Calculated properties

Within r2SCAN, Li3AmS3 (space group R-3, rhombohedral) is found to have a cell volume (hexagonal axes) of 841.3 Å³ and a number of atoms in the cell of 42.
Ba2IrRhSb2F2 (space group P-4m2, tetragonal) was studied in r2SCAN, where its cell volume equals 182.4 Å³ and its number of formula units Z equals 1.
Within mBEEF, BaRh3B2 (space group P6/mmm) is found to have a cell volume (Z = 1) of 83.30 Å³.
Within r2SCAN, Ba2ScZrO6 (space group Fm-3m, cubic) is found to have a cell volume of 592.5 Å³ and a number of formula units Z of 4.
Within HSE06, Ti3W2O12 (space group Pbcn, orthorhombic) is found to have a cell volume of 1117 Å³, a number of atoms in the cell of 68 and a volume per atom of 16.42 Å³.
dizirconium silicide (Zr2Si) (space group P-62m, hexagonal) was studied in r²SCAN+SOC, where its cell volume equals 178.5 Å³ and its number of formula units Z equals 3.
Within PBEsol, Mg8Pt4Pd2ZnAu (space group P2/m, monoclinic) is found to have a cell volume (Z = 1) of 252.6 Å³.
CsSb2Se4 (space group P-1, triclinic) was studied in PBE+D3(BJ), where its cell volume (14 atoms) equals 426.9 Å³.